Hf2Ru5InB2 [P4/mbm] was studied in DFT (r2SCAN), where its Hf 5d contribution to N(EF) in states per eV per Hf atom equals 0.46, its Ru 4d contribution to N(EF) in states per eV per Ru atom equals 0.91, its In 5s contribution to N(EF) in states per eV per In atom equals 0.005, its In 5p contribution to N(EF) in states per eV per In atom equals 0.18 and its B 2p contribution to N(EF) in states per eV per B atom equals 0.086.
La2Au3Al4Ge [P-4m2] was studied in DFT (r2SCAN), where its La 5d contribution to N(EF) in states per eV per La atom equals 0.59, its La 4f contribution to N(EF) in states per eV per La atom equals 0.079, its Au 5d contribution to N(EF) in states per eV per Au atom equals 0.067, its Al 3p contribution to N(EF) in states per eV per Al atom equals 0.28, its Ge 4s contribution to N(EF) in states per eV per Ge atom equals 0.059 and its Ge 4p contribution to N(EF) in states per eV per Ge atom equals 0.19.
Within r2SCAN+U, NbFe2Ba3O9 [P-3m1, #164] is found to have a Ba 5d contribution to N(EF) in states per eV per Ba atom of 0.001, a Fe 3d contribution to N(EF) in states per eV per Fe atom of 0.14, a Nb 4d contribution to N(EF) in states per eV per Nb atom of 0.022 and an O 2p contribution to N(EF) in states per eV per O atom of 0.13.
Within DFT (r2SCAN), Mg4La3 [I4/mmm, #139] is found to have a La 5d contribution to N(EF) in states per eV per La atom of 1.46 and a La 4f contribution to N(EF) in states per eV per La atom of 0.14.
Mo3Pd2N [P4132] was studied in DFT (r2SCAN), where its Mo 4d contribution to N(EF) in states per eV per Mo atom equals 0.36, its Pd 4d contribution to N(EF) in states per eV per Pd atom equals 0.16 and its N 2p contribution to N(EF) in states per eV per N atom equals 0.071.
Within DFT (r2SCAN), Y2SnC [R-3m] is found to have an Y 4d contribution to N(EF) in states per eV per Y atom of 0.32, a Sn 5s contribution to N(EF) in states per eV per Sn atom of 0.027, a Sn 5p contribution to N(EF) in states per eV per Sn atom of 0.35 and a C 2p contribution to N(EF) in states per eV per C atom of 0.022.
Within DFT (r2SCAN), Sn4Pd3MgSr2 [P-4m2, #115] is found to have a Sr 4d contribution to N(EF) in states per eV per Sr atom of 0.43, a Pd 4d contribution to N(EF) in states per eV per Pd atom of 0.27, a Sn 5s contribution to N(EF) in states per eV per Sn atom of 0.057 and a Sn 5p contribution to N(EF) in states per eV per Sn atom of 0.60.
Ga3IrSc3Ge2 [P-62m, #189] was studied in DFT (r2SCAN), where its Sc 3d contribution to N(EF) in states per eV per Sc atom equals 0.48, its Ir 5d contribution to N(EF) in states per eV per Ir atom equals 0.15, its Ga 4s contribution to N(EF) in states per eV per Ga atom equals 0.011, its Ga 4p contribution to N(EF) in states per eV per Ga atom equals 0.11, its Ge 4s contribution to N(EF) in states per eV per Ge atom equals 0.010 and its Ge 4p contribution to N(EF) in states per eV per Ge atom equals 0.059.
CoLa2C [Immm, #71] was studied in r2SCAN+rVV10, where its La 5d contribution to N(EF) in states per eV per La atom equals 0.71, its La 4f contribution to N(EF) in states per eV per La atom equals 0.081, its Co 3d contribution to N(EF) in states per eV per Co atom equals 0.93 and its C 2p contribution to N(EF) in states per eV per C atom equals 0.20.
Within DFT (r2SCAN), Zn17HfMg [R3m, #160] is found to have a Hf 5d contribution to N(EF) in states per eV per Hf atom of 0.71 and a Zn 3d contribution to N(EF) in states per eV per Zn atom of 0.006.
Within DFT (r2SCAN), Sc6RuTe2 [P-62m] is found to have a Sc 3d contribution to N(EF) in states per eV per Sc atom of 1.14, a Ru 4d contribution to N(EF) in states per eV per Ru atom of 0.63, a Te 5s contribution to N(EF) in states per eV per Te atom of 0.008 and a Te 5p contribution to N(EF) in states per eV per Te atom of 0.064.
Within DFT (r2SCAN), Ga2Pd2HfMg [P-3m1, #164] is found to have a Hf 5d contribution to N(EF) in states per eV per Hf atom of 1.05, a Pd 4d contribution to N(EF) in states per eV per Pd atom of 0.27, a Ga 4s contribution to N(EF) in states per eV per Ga atom of 0.030 and a Ga 4p contribution to N(EF) in states per eV per Ga atom of 0.45.